Simulation summary

1. Cu3In [P63/mmc, #194]: r²SCAN+rVV10 plasma frequency along a 7.96 eV, plasma frequency along b 7.96 eV, plasma frequency along c 8.41 eV, highest plasma frequency of any direction 8.41 eV